Sn5Sb6 (R-3m, rhombohedral)
functional: r2SCAN
conventional cell volume (hexagonal axes, 33 atoms): 976.8 Å³